{"formula": "platinum palladium nickel silicide PtPdNi2Si4", "sg": "Pm, #6", "xc": "PBEsol", "conventional cell volume [Å³]": 106.8, "number of atoms in the cell": 8}
{"formula": "PbSnI4", "sg": "C2/m", "xc": "r2SCAN+rVV10", "conventional cell volume [Å³]": 497.9, "number of formula units Z": 2}